Calculated properties

Ir6Ba4O19 (I23, No. 197) by r2SCAN meta-GGA => total spin moment per formula unit 0.00 μB
Ni5Mo (P4/mmm, No. 123) by DFT (PBEsol) (remark: another spin order may be lower) => total spin moment per formula unit 2.17 μB
CuSO4 (Pnma, No. 62) by DFT (PBEsol) (remark: in its own antiferromagnetic order) => total spin moment per formula unit 0.00 μB
Pt4Sc3Li (Im-3m, No. 229) by r²SCAN+rVV10 => total spin moment per formula unit 0.00 μB